r²SCAN predicts that GaAl2(PO4)3 (space group C2, monoclinic) has a maximum Pockels coefficient r_max of 0.72 pm/V, a maximum n³r of 2.71 pm/V and a maximum n³r/ε with ε along the applied field of 0.56 pm/V.

r²SCAN+U gives YFeGe2O7 (space group C2/m, monoclinic) a shortest Ge–O distance of 1.72 Å, a shortest Fe–O distance of 1.98 Å and a shortest Y–O distance of 2.22 Å.

r²SCAN+rVV10 with HSE06 band edges gives Cd vacancy in CdAl4Sb4S (space group R3m) (remark: further charges may be stable) a charge-state transition level (2-/-) referenced to the VBM of 0.12 eV and a charge-state transition level (2-/-) under the CBM of 1.22 eV.

r²SCAN predicts that Ag2SbPS4 (space group Cm) has an electron effective mass m* of 1.40 m0.

r²SCAN+rVV10 predicts that La2Bi (space group I4/mmm, tetragonal) has a percent expansion of the a axis for 1% volume expansion of 0.40 and a relative change in cell parameter c (%) for a relative volume change of 1% of 0.19.

r²SCAN+U gives AgCoPO4 (space group I-4, tetragonal) an electron occupation of the 2p subshell per oxygen atom of 5.1 and a DOS-weighted average of E − E_VBM over occupied O 2p states of -4.20 eV.

r²SCAN+rVV10 gives C3H6LiO7P (space group P-1, triclinic) a vibrational free energy F_vib at T = 50 K of 176 meV/atom, a vibrational free energy F_vib at T = 100 K of 175 meV/atom, a vibrational free energy F_vib at T = 200 K of 169 meV/atom, a vibrational free energy F_vib at T = 298 K of 159 meV/atom, a vibrational free energy F_vib at T = 600 K of 104 meV/atom and a vibrational free energy F_vib at T = 1000 K of -10 meV/atom.

r²SCAN with HSE06 band edges predicts that selenium replacing arsenic (Se_As) in Ca5Ga2As6 (space group Pbam, orthorhombic) (4h site at (0.16, 0.1, 0.5)) has a charge-state transition level (0/+) referenced to the VBM of 0.52 eV, a charge-state transition level (0/+) under the CBM of 0.18 eV, a charge-state transition level (-/0) referenced to the VBM of 0.53 eV and a charge-state transition level (-/0) under the CBM of 0.17 eV.

HSE06+SOC predicts that CdAlSbSe (space group R3m, rhombohedral) has a Seebeck tensor component S_aa at 600 K without doping of -125 μV K⁻¹, a Seebeck tensor component S_aa at 900 K without doping of -114 μV K⁻¹, a Seebeck coefficient along c at zero doping and T = 600 K of -918 μV K⁻¹ and a Seebeck coefficient along c at zero doping and T = 900 K of -654 μV K⁻¹.

r²SCAN gives BiScV2O8 (space group P-3m1) a bulk modulus B of 106 GPa.

r²SCAN+rVV10 gives La5SnSe4 (space group I4/m) an average imaginary part of the interband relative permittivity (800–2500 nm) of 5.5.

r²SCAN predicts that the neutral carbon vacancy (V_C) in La21Mn8C12Bi7 (space group Fm-3m, cubic) (in the carbon-rich limit) has an E_form of 1.30 eV.

r²SCAN+rVV10 gives Rb2NpS4 (space group I4/mmm, tetragonal) a formation energy of -1.39 eV per atom.

r²SCAN predicts that the 151Eu Mössbauer parameters of EuB8O11(OH)4 (space group P21, monoclinic) has a chemical isomer shift of europium with respect to EuF3 of -15.5 mm/s, a Eu quadrupole coupling constant of 16.26 mm/s, an electric field gradient V_zz at Eu of 12.9 ×10²¹ V/m² and a quadrupole asymmetry parameter for europium of 0.85.

r²SCAN predicts that Fe9Mo3Co2 (space group Amm2, orthorhombic) (under 10 GPa pressure) (remark: doubtful) has a lattice parameter a of 4.079 Å, a b of 4.077 Å, a c lattice constant of 20.02 Å, a crystal density of 9.062 g/cm^3, a mean nearest-neighbour (NN) spacing of 2.474 Å and a distance from molybdenum to the closest atom in its first coordination shell of 2.482 Å.

r²SCAN predicts that TaRuRhZn (space group F-43m, cubic) has a CIE 1976 lightness of 76, a CIELAB a* (+ red, − green) of 4, a yellowness (b*) of 0.00 and a chroma C* of 4.

r²SCAN+rVV10 gives Mg2ScS3 (space group P-3m1, trigonal) a V/N of 17.5 A^3/atom.

r²SCAN gives Na5VO5 (space group Pbcm, orthorhombic) a centre of the most intense infrared absorption band of 800 cm^-1, an intensity of the strongest IR band of 841 km/mol, a ΣI_IR of 4134 km/mol and a highest polar LO phonon frequency of 898 cm^-1.

r²SCAN gives U6Ni (space group I4/mcm, tetragonal) a minimum Ni–Ni interatomic distance of 2.53 Å and a minimum U–U interatomic distance of 2.53 Å.

HSE predicts that potassium diffusing interstitially in polar orthorhombic hafnium oxide (space group Pca21, orthorhombic) (q=+1) has a migration energy (E_m) parallel to [1 0 0] of 1.61 eV.

PET-OMAD-S (machine-learned potential) gives NiAu3In8 (space group Pm-3m, cubic) a polycrystalline shear wave velocity of 1.541 km/s and a θ_D from the mean sound velocity of 183.8 K.

GGA-PBEsol gives Ti4CrN5 (space group R-3m, rhombohedral) (using the Hf4CrN5 cell parameters) a magnetic moment per atom of 0.25 μ_B/atom.

r²SCAN+rVV10 predicts that antimony oxysulfide (space group Cmc21, orthorhombic) has a hole effective mass along the b axis of 0.28 m0, an effective mass of holes in the a direction of 0.49 m0 and a hole eff. mass (c direction) of 0.86 m0.

GGA-PBEsol gives W4Nb3 (space group R-3m, rhombohedral) (using the Ta4Nb3 cell parameters) a phonon-limited basal-plane resistivity at room temperature of 6.057 uOhm cm, a phonon-limited resistivity along the c axis at room temperature of 6.468 uOhm cm, an electron-phonon coupling strength λ of 0.230 and an average distance an electron travels between collisions at room temperature of 16.60 nm.